1. PdPS (P21/c): HSEsol total magnetic moment per formula unit 0.00 μB
2. Rb3KBa2Cu2 (P-3m1): r2SCAN meta-GGA total magnetic moment per formula unit 0.00 μB
3. Ir2AsPO8 (Imm2): r2SCAN meta-GGA total magnetic moment per formula unit 0.00 μB
4. SmAgUO5 (R-3m): r2SCAN meta-GGA (remark: 4f moments left out) total magnetic moment per formula unit 0.00 μB